Computed values

Formula	Symmetry	Method	Calculated offset of the absorption onset above the band gap [eV]	Direct absorption edge (α = 10 μm⁻¹) [eV]	Coefficient of direct absorption for 589 nm light [per μm]	Ideal solar cell efficiency for a 0.5 μm thick absorber with direct absorption only [%]
hexagonal SrNb₁₀SiO₁₉	P6₃, No. 173	r2SCAN shifted to the HSE06 gap	0.02	1.80	23	32.3